Calculated properties

HSE06 gives the neutral arsenic vacancy (site 2 of 3) in Ta5NbAs3P3 (P3m1, no. 156) (36-atom cell, μi = μi(pure element)) (remark: doubtful: it includes the strain energy of another functional's geometry) a ΔEf of 4.3 eV. rev-vdW-DF2 gives a neutral In vacancy (site 3 of 3) in In3GaAl3P7 (Imm2) (28-atom cell, from the pure elements) (remark: doubtful: it includes the strain energy of another functional's geometry) a ΔEf of 3.9 eV. r²SCAN+rVV10 gives the neutral magnesium vacancy in Mg3TeSe2 (Cc, no. 9) (under Mg-rich growth conditions, 4a site at x = 0.03, y = 0.41, z = 0.02) a ΔEf of 4.6 eV. r2SCAN gives the neutral carbon vacancy in rock salt hafnium(IV) carbide (Fm-3m, no. 225) (μ_C at the C-rich limit) a ΔEf of 1.5 eV. LDA gives a neutral Ag vacancy in NaAg3HfS4 (P-43m) (36-atom cell, from the pure elements) (remark: doubtful: it includes the strain energy of another functional's geometry) a ΔEf of 1.3 eV. mBEEF predicts that a neutral magnesium interstitial in MgCdS2 (P3m1, no. 156) (32-atom cell, μi = μi(pure element)) has a ΔEf of 1.6 eV. r2SCAN predicts that the neutral oxygen vacancy in AuVO4 (C2/c, no. 15) (μ_O at the O-rich limit) has a ΔEf of 2.4 eV.